Computed values

Crystal	Space group	System	Method	Remark	Result
C16H13Br2ClN2O3	P21	-	r²SCAN+rVV10	-	formation energy -0.18 eV/atom
BaCuSn3	I4mm, No. 107	-	LAK	doubtful: it includes the strain energy of another functional's geometry	formation energy -0.28 eV/atom
MgAg2GeS4	P-42m, No. 111	-	DFT-PBEsol	-	bulk modulus 65 GPa
ZrTiNi	P4/nmm, No. 129	-	DFT-r2SCAN	-	volume 17.3 Å³/atom
Ti4AgC3	P63/mmc	-	DFT-r2SCAN	-	absorption of a small sphere in water (400 to 700 nm) 16 μm²/μm³; absorption of a small sphere in water (700 to 1350 nm) 5.4 μm²/μm³
Ba2Sr2GeTe2	I-4, No. 82	-	r²SCAN+rVV10	-	density 5.04 g/cm³; cohesive energy 3.92 eV/atom
Hf5FePd14	P4/m, No. 83	double counting: fixed, bands: pbesol, kelvin: 600	PBEsol+DMFT at 600 K with a fixed double counting, paramagnetic	-	paramagnet's gap by DMFT 0.0 eV; mass enhancement by DMFT 3.04; electronic heat capacity coefficient γ by DMFT, per formula unit 100.5 mJ/(mol K²); paramagnet's largest lasting local moment along one axis by DMFT 1.56 μB; largest instantaneous local moment along one axis by DMFT 2.12 μB
Sc2Cu9Ga	P4/mmm, No. 123	-	MACE-MPA-0 (machine-learned potential)	-	volume 13.9 Å³/atom